formula  space group  case  functional  remark  result  lab value
orthorhombic SrAu2SnS4  I222  (010) facet, film 7.6 angstroms in thickness  r2SCAN  -  surface ionisation energy 5.97 eV  -
trigonal Zn2TeS  P3m1  -  HSE06  -  calculated lowest direct bandgap 1.24 eV; calculated band gap with SOC 0.94 eV  ZnS0.5Te0.5 (alloy): band gap = 2.36 eV
orthorhombic La3B2N4  Immm  -  r2SCAN with the coupling to phonons  -  γ (r2SCAN) 2.97 mJ/(mol K²)  -
monoclinic Ag2Cu2AlInGa2Se4Te4  C2  biaxially strained by +2% in the (100) plane  PBEsol  -  cell volume per atom 26.8 Å^3/atom  -
rhombohedral C9H27Ge4  R-3  -  r2SCAN+rVV10  -  mh* (ab plane) 28 m_0; hole effective mass along the c axis 16 m_0  -
monoclinic Si2SeS3  Cm  P_Si defect, in the growth regime where the defect forms most readily  r2SCAN+rVV10 with HSE06 band edges  -  formation energy E_f of the defect with charge +1 for a Fermi level at the top of the valence band -0.40 eV; formation energy E_f of the defect with charge 0 for a Fermi level at the top of the valence band 1.32 eV; formation energy E_f of the defect with charge -1 for a Fermi level at the top of the valence band 3.50 eV  -
KLiRuBr6  P312  -  r2SCAN+rVV10  -  calculated lowest direct bandgap 0.36 eV  -
NbAuAl2  P4/mmm  -2% biaxial strain in the (100) plane  PBEsol  -  lowest optical phonon frequency at Γ (imaginary shown as negative) 97.77 cm-1  -
monoclinic LiScGe2O6  P2_1/c  -  r2SCAN  -  high-frequency dielectric constant 3.35; ε_ion 6.89; optical index n 1.83; linear birefringence 0.009; normal-incidence reflectivity from ε∞ 0.086; αe 12.3 Å³ per formula unit  -
hexagonal HfRh6As4  P-6m2  -  r2SCAN  -  electric field gradient Vzz at Hf -9.89 ×10²¹ V/m²; EFG asymmetry parameter η at the Hf site 0.00; magnitude of CQ(Hf) 806 MHz; highest Hf NQR frequency 173 MHz  -
monoclinic K2BaCd2O4  C2/m  -  r2SCAN  -  ΔE(VB1–VB2) 0.01 eV  -
LiBaPuBr6  P-31c  -  r2SCAN+U  -  m(Pu) 4.81 μB  -
orthorhombic BaAg10In2  Fmmm  -  r2SCAN  -  Ba 5d partial density of states at the Fermi level per eV per Ba atom 0.52; Ag 4d partial density of states at the Fermi level per eV per Ag atom 0.037; In 5s partial density of states at the Fermi level per eV per In atom 0.11; In 5p partial density of states at the Fermi level per eV per In atom 0.41  -
LiPrO2  P21/c  F on O's site, site 4e at 0.07 0.63 0.8  HSE06  further charges may be stable; 4f levels left out  trap level Et − Ev (0/+) 4.56 eV; trap depth Ec − Et (0/+) 0.39 eV  -
CaBi2O6  P42/mnm  -  HSE06 + spin-orbit coupling  -  σ/τ at zero doping and T = 600 K 0.00038 ×10¹⁸ per Ω m s; σ/τ at zero doping and T = 900 K 0.018 ×10¹⁸ per Ω m s  -
monoclinic Rb3InS3  C2/m  -  HSE06  -  magnetic moment per atom 0.00 Bohr magnetons per atom  -